First-principles data

At the DFT-r2SCAN level, ZnInGa6 in P4/mmm shows a field gradient Vzz (Zn) of -0.60 ×10²¹ V/m², a field gradient's asymmetry (Zn) of 0.00, a quadrupole coupling size (Zn) of 1.77 MHz, a highest NQR line (Zn) of 0.530 MHz, a field gradient Vzz (In) of 1.64 ×10²¹ V/m² and a field gradient's asymmetry (In) of 0.00.
According to r²SCAN+rVV10, I8KPb2Y in P2/m has a field gradient Vzz (K) of -0.42 ×10²¹ V/m², a field gradient's asymmetry (K) of 0.54, a quadrupole coupling size (K) of 0.608 MHz, a highest NQR line (K) of 0.318 MHz, a field gradient Vzz (Pb) of -6.19 ×10²¹ V/m² and a field gradient's asymmetry (Pb) of 0.89.
At the DFT-r2SCAN level, B6Cr2Sc in P6/mmm shows a field gradient Vzz (Sc) of 0.13 ×10²¹ V/m², a field gradient's asymmetry (Sc) of 0.00, a quadrupole coupling size (Sc) of 0.696 MHz, a highest NQR line (Sc) of 0.149 MHz, a field gradient Vzz (Cr) of 1.99 ×10²¹ V/m² and a field gradient's asymmetry (Cr) of 0.00.
At the DFT-r2SCAN level, Y6As2PS3 in C2/m shows a field gradient Vzz (As) of 1.52 ×10²¹ V/m², a field gradient's asymmetry (As) of 0.11, a quadrupole coupling size (As) of 11.4 MHz, a highest NQR line (As) of 5.72 MHz, a field gradient Vzz (P) of 0.68 ×10²¹ V/m² and a field gradient's asymmetry (P) of 0.22.